Calculated properties

Calculations on YPt2Zn4 (P42/mnm) with r2SCAN yield an energy above the convex hull of 0.0 meV/atom, an atomization energy per atom of 3.77 eV per atom, a density of states at the Fermi level of 0.33 per eV per atom, an unrenormalized Sommerfeld coefficient γ_0 of 5.53 mJ/(mol K²), a mass density of 10.5 g cm⁻³ and a ΔH_f (incl. SOC) of -0.703 eV per atom.
With r2SCAN, we obtain for orthorhombic Fe2KS3 (Cmcm, no. 63) a heat capacity C_v at 50 K of 46.2 J/(mol K), a heat capacity C_v at 100 K of 84.0 J/(mol K), a heat capacity C_v at 200 K of 122.4 J/(mol K), a heat capacity C_v at 298 K of 135.6 J/(mol K), a heat capacity C_v at 600 K of 145.8 J/(mol K) and a heat capacity C_v at 1000 K of 148.2 J/(mol K).
Calculations on amorphous Ge16As9P7Se68 with r²SCAN+rVV10 (remark: a learned potential made the glass) yield a vibrational entropy at room temperature of 4.80 k_B per atom and an E_ZPE of 29.2 meV/atom.
Calculations on orthorhombic caesium difluorophosphate (CsPO2F2) (Pnma, no. 62) with r2SCAN yield a phonon contribution to the entropy (T = 50 K) of 43.2 J/(mol K), a phonon contribution to the entropy (T = 100 K) of 87.6 J/(mol K), a phonon contribution to the entropy (T = 200 K) of 145.2 J/(mol K), a phonon contribution to the entropy (T = 298 K) of 186.0 J/(mol K), a phonon contribution to the entropy (T = 600 K) of 271.8 J/(mol K) and a phonon contribution to the entropy (T = 1000 K) of 342.6 J/(mol K).